First-principles data

At the GGA-PBEsol level, tetragonal InPt2Hf2Sb (space group P-4m2) shows a total spin moment of 0.00 μB per formula unit.
According to optB88-vdW, orthorhombic Al2FeCrMg2O8 (space group Imm2) (remark: not the ground state) has a total spin moment of 7.49 μB per formula unit.
According to GGA-PBE, orthorhombic CoBaSO (space group Cmcm) (remark: other calculations of this phase find no net moment) has a total spin moment of 3.00 μB per formula unit.
According to PBE+U, monoclinic Cr2As2O7 (space group C2/m) has a total spin moment of 0.00 μB per formula unit.
According to r²SCAN+rVV10, monoclinic Sn2BeN2 (space group Pm) has a total spin moment of 0.00 μB per formula unit.
According to HSE12s, monoclinic FeNbTa4 (space group C2/m) (remark: another spin order may be lower) has a total spin moment of 1.79 μB per formula unit.
According to r²SCAN, tetragonal Ca2K3H7 (space group I4/mmm) has a total spin moment of 0.00 μB per formula unit.
At the r²SCAN level, tetragonal Nb2La2O5S2 (space group I4/mmm) shows a total spin moment of 0.00 μB per formula unit.
According to r²SCAN+D4, tetragonal TmOI (space group P4/nmm) (remark: 4f moments left out) has a total spin moment of 0.00 μB per formula unit.
According to r²SCAN+rVV10, tetragonal GaCsGe4Se10 (space group I-4) has a total spin moment of 0.00 μB per formula unit.
According to r²SCAN, rhombohedral Co3Fe4 (space group R-3m) has a total spin moment of 16.60 μB per formula unit.
According to WC, rhombohedral Pd3Fe (space group R-3m) has a total spin moment of 4.22 μB per formula unit.
According to r²SCAN, tetragonal Co2MnHf3 (space group P4/mmm) has a total spin moment of 1.33 μB per formula unit.
At the r²SCAN level, tetragonal Ru2LaP2 (space group I4/mmm) shows a total spin moment of 0.00 μB per formula unit.
According to AM05, lanthanum orthoferrite (FeLaO3) has a total spin moment of 2.93 μB per formula unit.
At the r²SCAN+rVV10 level, trigonal PtS2O6F2 (space group P-3) shows a total spin moment of 2.00 μB per formula unit.
At the v2-sregTM level, TmZnSn2 (space group P4/nmm) (remark: other calculations of this phase find no net moment) shows a total spin moment of 1.40 μB per formula unit.
At the r²SCAN level, hexagonal CuKP (space group P6_3/mmc) shows a total spin moment of 0.00 μB per formula unit.
According to r²SCAN+U, monoclinic AuMnO3 (space group P2_1/m) has a total spin moment of 0.00 μB per formula unit.
According to r²SCAN+rVV10, triclinic C18H10Cl8CuF4N2S2 (space group P-1) has a total spin moment of 1.00 μB per formula unit.
At the r²SCAN+rVV10 level, triclinic SiAsS (space group P-1) shows a total spin moment of 0.00 μB per formula unit.
At the r²SCAN level, tetragonal ZnMgLa6 (space group I4/mmm) shows a total spin moment of 0.00 μB per formula unit.
At the r²SCAN level, hexagonal Fe4PaB (space group P6/mmm) shows a total spin moment of 0.00 μB per formula unit.
According to GGA-PBEsol, antiperovskite Sc3InC (space group Pm-3m) has a total spin moment of 0.00 μB per formula unit.